| Crystal | Theory | Specific interface energy γi [J m⁻²] |
|---|---|---|
| YGa2/AlGaN2(0001) stack | r2SCAN | 1.12 |
| CoGa3/boron phosphide (110) stack | r2SCAN | 1.58 |
| Nb5Te4 on Si(001) | r2SCAN | 0.73 |
| Pd2Si on InP(001) | r2SCAN | 0.804 |
| ruthenium/cadmium selenide (10-10) stack | r2SCAN | 1.53 |
| calcium monosilicide/c-BN(001) stack | r2SCAN | 3.11 |
| cobalt disilicide/InAlP2(001) stack | r2SCAN | 1.36 |
| tungsten digermanide/gallium nitride (0001) stack | r2SCAN | 1.66 |
| RuZn3 on 6H-SiC(000-1) | r2SCAN | 1.30 |
| rhodium monoarsenide/SiGe(100) stack | r2SCAN | 0.11 |
| V3Si on Si(110), with segregated B | r2SCAN | 0.72 |
| rhenium/c-BN(001) stack | r2SCAN | 4.52 |